Simulation summary

## TlAg₃MnSe₄ [P-43m]
r2SCAN+rVV10 results
mean Bader charge (Tl): 0.63 e
mean Bader charge (Ag): 0.31 e
mean Bader charge (Mn): 1.05 e
mean Bader charge (Se): -0.66 e